r²SCAN+rVV10 gives cubic TiN(100) on orthorhombic MgTe2O5(010) a shortest distance across of 1.72 Å and an interface dipole of -1.90 eV. vdW-DF-C09 gives CoPSe4 [C2/m] a hole mass (harmonic mean over directions) of 0.779 m_e. HSE06 predicts that calcite-type GaBO3 [R-3c] has a lattice thermal conductivity along a at 300 K by the Boltzmann equation in HSE06 of 15.54 W/(m K), a lattice thermal conductivity along b at 300 K by the Boltzmann equation in HSE06 of 15.54 W/(m K), a lattice thermal conductivity along c at 300 K by the Boltzmann equation in HSE06 of 15.87 W/(m K), a free path beyond which half of the heat is carried at 300 K by the Boltzmann equation in HSE06 of 35.4 nm, a mean lattice thermal conductivity with one isotope of each element at 300 K by the Boltzmann equation in HSE06 of 15.94 W/(m K) and a share of the heat-carrying phonons' scattering that is by four-phonon collisions at 300 K by the Boltzmann equation in HSE06 of 3.0 %. r²SCAN with spin–orbit coupling gives electron carriers in rhombohedral AgBiS2 (silver bismuth sulfide) [R-3m] (remark: The undoped crystal's own electrons and holes change the coefficient by 10 μV/K or more up to 10¹⁹ per cm³ at 600 K and up to 10²⁰ at 900 K, and the second set's often at heavier doping and lower temperature too. Those values, of which some even have their sign reversed, hang on the gap, and on giving electrons and holes the same relaxation time. r2SCAN usually makes a gap too narrow. HSE06 gives these bands a gap of 0.67 eV) a Seebeck coefficient at 900 K (doping 1e+18 per cm³) of 127 μV/K, a Seebeck coefficient at 900 K (doping 1e+19 per cm³) of 23 μV/K, a Seebeck coefficient at 900 K (doping 1e+20 per cm³) of -180 μV/K and a Seebeck coefficient at 900 K (doping 1e+21 per cm³) of -95 μV/K. r²SCAN+rVV10 with HSE06 band edges predicts that tetragonal ZrSiO4(100)/hexagonal InGaO3(0001) has a valence offset (film less substrate) of 0.28 eV and a conduction offset (film less substrate) of 3.47 eV. HSE06 gives triclinic Pt4SSe4Te3 [P1] a density of states within about 0.4 eV of the Fermi level of 0.206 states/eV per atom. HSE06 predicts that rhombohedral B2CaO6Pd [R-3] has a calculated band gap of 3.43 eV. r²SCAN+U gives tetragonal K2MgO7V2 [P-42_1m] a net magnetic moment of 0.00 μB per atom. r2SCAN gives Sc2PdSi [Amm2] a volume of 18.6 Å³ per atom. r²SCAN+rVV10 gives tetragonal Bi3Ca8FeN2O [P4/mmm] a shear modulus of 43.9 GPa and a Young's modulus of 105 GPa. r2SCAN predicts that orthorhombic BaGa2O3S [Imm2] has a nearest neighbours (Ga–O) of 1.84 Å, a nearest neighbours (Ga–S) of 2.27 Å and a nearest neighbours (Ba–O) of 2.77 Å. r²SCAN+rVV10 shifted to the HSE06 gap gives K4Nb2S11 [Pca21] a calculated onset above band gap of 0.11 eV, an onset of direct absorption at 10 per μm of 2.84 eV, a direct absorption at 589 nm of 0.00 per μm and an efficiency of an ideal solar cell 0.5 μm thick by direct absorption of 14.3 %. r2SCAN predicts that Ca2PN3 [Cmce] (at 300 K) has a lattice thermal conductivity (a) of 9.1 W/(m K), a lattice thermal conductivity (b) of 6.2 W/(m K) and a lattice thermal conductivity (c) of 6.8 W/(m K). r2SCAN predicts that hexagonal RuSc6Te2 [P-62m] has a unscreened plasma energy of free electrons of 1.77 eV, a least unscreened plasma energy over polarisations of 1.68 eV, a lowest plasmon of 15.34 eV, a plasmonic quality −ε1/ε2 at 633 nm of 0.23, a sunlight absorbed by an opaque piece of 48 % and a daylight through a 10 nm film of 38 %. r²SCAN+rVV10 with HSE06 band edges predicts that the cubic Ca(111)/cubic Ge(111) interface (remark: this method failed a lab check: a barrier's change between two metals on one substrate) has an electron barrier of 0.319 eV and a hole barrier of 0.352 eV. r²SCAN with spin–orbit coupling gives mobile holes (h⁺) in orthorhombic Ca2Na3O6Ta [Fddd] a highest power factor over relaxation time (300 K) of 14 ×10¹⁰ W/(m K² s) and a highest power factor over relaxation time (600 K) of 17 ×10¹⁰ W/(m K² s). r2SCAN gives 193Ir Mössbauer spectroscopy of monoclinic F8H2IrK2 [P2_1/c] an isomer shift against Ir metal (Ir) of -1.68 mm/s. r2SCAN predicts that trigonal BaCaGe2Zn2 [P-3m1] has a lowest optical phonon at the zone centre (negative if imaginary) of 75.26 cm⁻¹. r2SCAN gives hexagonal Mo13P9U [P-6m2] a states at the Fermi level per eV per atom of its element (U 6d) of 0.12, a states at the Fermi level per eV per atom of its element (U 5f) of 1.13, a states at the Fermi level per eV per atom of its element (Mo 4d) of 0.61 and a states at the Fermi level per eV per atom of its element (P 3p) of 0.059. r2SCAN predicts that Sc2ZrOs3Si3 [Amm2] has a nearest neighbours (Os–Si) of 2.43 Å, a nearest neighbours (Sc–Si) of 2.69 Å and a nearest neighbours (Zr–Si) of 2.72 Å. r2SCAN gives La3Rh8Bi [R3m] a field gradient Vzz (Bi) of -4.68 ×10²¹ V/m², a field gradient's asymmetry (Bi) of 0.00, a quadrupole coupling size (Bi) of 47.8 MHz and a highest NQR line (Bi) of 7.96 MHz. r2SCAN predicts that monoclinic Ge2MnNa4Se6 [C2] has a distance to the next valence band of its spin of 0.03 eV. rev-vdW-DF2 gives trigonal Bi2STe2 [P-3m1] a net magnetic moment of 0.00 μB per atom. r2SCAN predicts that triclinic AgAl3Mg [P-1] has a resistivity times mean free path along worst axis of 14.9 ×10⁻¹⁶ Ω m².